Simulation summary

| formula | symmetry | case | method | remark | result |
|---|---|---|---|---|---|
| monoclinic Ca6TeSe5 | C2/m | - | r²SCAN+rVV10 | - | energy above hull 16 meV/atom; cohesive energy 4.69 eV/atom; density 3.94 g/cm³; formation energy with spin-orbit coupling -2.250 eV/atom |
| tetragonal Cr3S4 | I4_1/amd | u: 6.5, double counting: fixed, bands: pbesol, kelvin: 600 | PBEsol+DMFT at 600 K with U = 6.5 eV and a fixed double counting, paramagnetic | - | paramagnet's gap by DMFT 0.0 eV; paramagnet's largest lasting local moment along one axis by DMFT 3.96 μB; largest instantaneous local moment along one axis by DMFT 4.08 μB |
| MnH2Cl4 | C2/m | - | r²SCAN+U+rVV10 | - | electron density of states mass 3.8 m_e; effective density of conduction states at 300 K 1.8e+20 per cm³; distance to the next conduction band of its spin 0.57 eV; hole mass 1.8 m_e; hole density of states mass 5.8 m_e; effective density of valence states at 300 K 3.5e+20 per cm³ |
| triclinic PtSi3As2 | P1 | P atom occupying an As lattice site, site 1a at 0.94 0.56 0.59, in the growth that favours it most | r²SCAN with HSE06 band edges | - | formation energy with Fermi level at valence band top (charge 0) -0.02 eV |
| monoclinic TlSr(CO3)2 | C2/c | - | r²SCAN | - | electrons per atom (filled shells, Tl 6s) 1.4; band centre from the Fermi level (filled shells, Tl 6s) -3.92 eV; electrons per atom (filled shells, Tl 6p) 0.7; band centre from the Fermi level (filled shells, Tl 6p) -5.53 eV; electrons per atom (filled shells, C 2p) 1.4; band centre from the Fermi level (filled shells, C 2p) -7.07 eV |
| trigonal RbAgRhCl6 | P312 | - | r²SCAN+rVV10 | - | site moments (Ag) 0.31 μB; site moments (Rh) 0.16 μB; site moments (Cl) 0.07 μB |
| tetragonal TiRhCu2Ni2 | P-4m2 | 2 + 2 superlattice | r²SCAN+rVV10 | - | volume 12 Å³ per atom |
| monoclinic SrAlSiN3 | P2_1 | - | HSE | - | electronic permittivity 4.43; refractive index 2.10; birefringence 0.061; reflectance below the gap 0.127; electronic polarisability 9.33 Å³ per formula unit |
| Ba2ZnAs2 (110) (Ibam)/AgLaOS (102) (P4/nmm) junction | - | - | r²SCAN+rVV10 | - | work of separation 0.86 J/m²; shortest distance across 2.56 Å; interface dipole -1.30 eV |
| NaIn2Br3 | Immm | - | DFT-LDA | - | mean electron mass 0.38 electron masses |
| rhombohedral ScTiAs2 | R-3m | - | r²SCAN + SOC | - | magnetic anisotropy constant -0.037 MJ/m³; spin magnetisation 0.06 T |
| triclinic ordered In0.2Ga0.8As0.2P0.2Sb0.6 | P1 | - | HSE | doubtful: it includes the strain energy of another functional's geometry | energy of formation -0.3 eV per atom |
| tetragonal C4H12BrN | P4/nmm | - | r²SCAN+rVV10 | - | energy above hull 104 meV/atom; cohesive energy 3.86 eV/atom; density 1.67 g/cm³ |
| monoclinic K3PO3S | P2_1/m | - | r²SCAN | - | hole mass (along b) 6.3 m_e; hole mass (at 16° from a) 22 m_e |
| Zr5Si2Te | I4/mcm | - | r²SCAN | - | electrons per atom (filled shells, Zr 4d) 3.2; band centre from the Fermi level (filled shells, Zr 4d) -1.68 eV; electrons per atom (filled shells, Si 3p) 2.9; band centre from the Fermi level (filled shells, Si 3p) -2.90 eV; electrons per atom (filled shells, Te 5s) 1.6; band centre from the Fermi level (filled shells, Te 5s) -12.90 eV |
| Na7CuTa4Sb4O24 | P-4 | (001) surface | r²SCAN | may be polar | surface energy 1.2 J/m² |